First-principles data

| Crystal | Space group | Method | Result |
|---|---|---|---|
| SnPb$_3$Se$_2$Te$_2$ | Fmm2 | B3LYP | volume of the unit cell (Z = 4) 1123 Å³ |
| Pb$_4$S$_2$SeTe | I$\bar{4}$m2 | hybrid DFT (HSE06) | cell volume 471.1 Å³; number of formula units Z 2 |
| SrCa$_3$Zn$_2$N$_4$ | Amm2 | DFT (r2SCAN) | cell volume V 338.1 Å³; number of formula units Z 2 |
| Al$_5$P$_4$As | I$\bar{4}$ | MACE-MPA-0 (machine-learned potential) | unit-cell volume 423.1 Å³; number of formula units Z 2; volume per atom 21.16 Å³ |
| vanadium | Pm$\bar{3}$n | MEAM (force field) | conventional cell volume 109.3 Å³; number of atoms in the cell 8 |
| Sc$_2$SbTe | R$\bar{3}$m | DFT (r2SCAN) | unit cell volume (hexagonal axes) 306.7 Å³; number of formula units Z 3; volume per atom 25.56 Å³ |
| Mg2Zr5Pt | I4/mcm | DFT (r2SCAN) | unit cell volume (32 atoms) 708.8 Å³ |
| RuZn$_2$Ga | P6$_3$/mmc | SOGGA | volume of the unit cell 118.7 Å³; number of formula units Z 2 |
| Pb3Ge2Si | Imm2 | DFT (r2SCAN) | unit cell volume 371.8 Å³; number of atoms in the cell 12; volume per atom 30.98 Å³ |
| PbAl$_2$SnO$_6$ | R32 | DFT (r2SCAN) | cell volume (hexagonal axes, Z = 3) 319.7 Å³ |
| potassium niobate | Pm$\bar{3}$m | SevenNet-l3i5 (machine-learned potential) | cell volume V 66.76 Å³; number of atoms in the cell 5 |
| Au$_2$AgSn | Cmcm | PET-OMAD-S (machine-learned potential) | unit cell volume (16 atoms) 296.5 Å³; volume per atom 18.53 Å³ |
| Er$_5$Fe$_2$B$_7$ | Cmmm | DFT-PBE | cell volume 422.0 Å³; number of atoms in the cell 28 |
| Mg$_3$ScAg$_4$ | Im$\bar{3}$m | PET-MAD-S 1.6 (machine-learned potential) | unit cell volume 298.6 Å³; number of formula units Z 2 |
| Ca3Ti2O7 | I4/mmm | DFT (r2SCAN) | unit cell volume (Z = 2) 287.5 Å³; volume per atom 11.98 Å³ |
| Cd7HgSe6Te2 | Amm2 | PBE+D3 | unit cell volume 976.6 Å³; number of formula units Z 2 |
| Cu2ZnGeTe4 | I-4 | hybrid DFT (HSE06) | unit cell volume (16 atoms) 440.5 Å³ |
| 4H-zinc sulfide | - | PET-OMat-S (machine-learned potential) | unit-cell volume (8 atoms) 161.8 Å³ |
| LaPdGaSn | R3m | DFT (r2SCAN) | conventional cell volume (hexagonal axes) 281.9 Å³; number of atoms in the cell 12 |
| La$_2$PuS$_3$ | P$\bar{3}$m1 | DFT (r2SCAN) | conventional cell volume (Z = 1) 147.7 Å³ |
| Y$_2$MgB$_6$ | R$\bar{3}$m | PET-OMAD-S (machine-learned potential) | unit cell volume (hexagonal axes, 27 atoms) 301.2 Å³ |
| MgZnO2 | C2/c | SevenNet-l3i5 (machine-learned potential) | conventional cell volume 177.6 Å³; number of formula units Z 4; volume per atom 11.10 Å³ |
| rock-salt cadmium oxide | - | SevenNet-l3i5 (machine-learned potential) | volume of the unit cell 109.7 Å³; number of formula units Z 4 |
| Ba$_3$LaO$_4$ | C2/m | SevenNet-0 (machine-learned potential) | unit cell volume (16 atoms) 334.8 Å³ |
| FeCo$_3$PtNi$_3$ | P$\bar{4}$m2 | MACE-MPA-0 (machine-learned potential) | unit cell volume (8 atoms) 93.99 Å³ |
| BaSrHfTiO6 | Pmmm | MACE-MPA-0 (machine-learned potential) | volume of the conventional unit cell 135.9 Å³; number of formula units Z 1 |
| CsK2TlCl4 | P2/m | HISS | unit cell volume (8 atoms) 277.2 Å³ |
| CoPt$_3$Ni$_4$ | P4/mmm | SevenNet-l3i5 (machine-learned potential) | unit cell volume (8 atoms) 101.9 Å³ |
| AgCrTiS4 | P2/m | r²SCAN+rVV10 | unit cell volume (7 atoms) 131.1 Å³ |
| MnAl$_2$Ge | Cmcm | DFT (r2SCAN) | volume of the conventional unit cell 238.4 Å³; number of atoms in the cell 16; volume per atom 14.90 Å³ |
| Al$_3$CO$_2$ | P2$_1$/c | r²SCAN+rVV10 | conventional cell volume (Z = 4) 301.7 Å³ |
| Mg$_3$La$_3$Zn$_2$Al | P$\bar{6}$2m | DFT (r2SCAN) | unit-cell volume (9 atoms) 231.5 Å³ |